{"formula": "Cr12Co3Ru", "sg": "No. 202", "xc": "SevenNet-0 (machine-learned potential)", "unit cell volume (64 atoms) [Å³]": 750.7}
{"formula": "Ni2Cu2Al3In", "sg": "No. 107", "xc": "SevenNet-0 (machine-learned potential)", "remark": "doubtful: it relaxed to a cell whose proportions differ from the given one's by over 8%", "volume of the unit cell [Å³]": 220.6, "number of atoms in the cell": 16}
{"formula": "SrPtSi3", "sg": "No. 107", "xc": "rev-vdW-DF2", "unit cell volume (10 atoms) [Å³]": 186.0}
{"formula": "alpha-LiAlO2", "xc": "r2SCAN meta-GGA", "volume of the conventional unit cell (hexagonal axes) [Å³]": 95.76, "number of formula units Z": 3}
{"formula": "ordered GeSe0.5S0.5", "sg": "No. 160", "xc": "rev-vdW-DF2", "volume of the unit cell (hexagonal axes, 12 atoms) [Å³]": 261.8}
{"formula": "Ag2HfCl6", "sg": "No. 162", "xc": "DFT-LDA", "conventional cell volume (9 atoms) [Å³]": 206.6}
{"formula": "TaZrCN", "sg": "P3m1", "xc": "DFT-LDA", "volume of the unit cell (Z = 1) [Å³]": 46.17}
{"formula": "Ti6ZnGa", "sg": "No. 187", "xc": "r2SCAN meta-GGA", "unit cell volume [Å³]": 134.7, "number of atoms in the cell": 8}
{"formula": "La5NiGe2", "sg": "No. 55", "xc": "r2SCAN meta-GGA", "cell volume V [Å³]": 462.2, "number of atoms in the cell": 16}
{"formula": "Ga2Se2Te", "sg": "C2/m", "xc": "PET-OMAD-S (machine-learned potential)", "unit cell volume (10 atoms) [Å³]": 239.2}
{"formula": "HgZnO2", "sg": "R3m", "xc": "PET-OMAD-S (machine-learned potential)", "cell volume (hexagonal axes) [Å³]": 169.5, "number of atoms in the cell": 12, "volume per atom [Å³]": 14.12}
{"formula": "La4GaPS2", "sg": "P2/m", "xc": "r2SCAN+SOC", "unit cell volume [Å³]": 221.5, "number of atoms in the cell": 8}
{"formula": "B1 CdSe", "xc": "HSE06+D3(BJ)", "unit cell volume [Å³]": 175.3, "number of atoms in the cell": 8}
{"formula": "AgBiS2", "sg": "No. 166", "xc": "PET-OMAD-S (machine-learned potential)", "conventional cell volume (hexagonal axes, 12 atoms) [Å³]": 254.8}
{"formula": "LiHg", "sg": "P-6m2", "xc": "PET-OMat-S (machine-learned potential)", "volume of the unit cell [Å³]": 41.27, "number of atoms in the cell": 2, "volume per atom [Å³]": 20.63}
{"formula": "Si5Sn", "sg": "No. 156", "xc": "LAK", "cell volume [Å³]": 137.1, "number of formula units Z": 1, "volume per atom [Å³]": 22.85}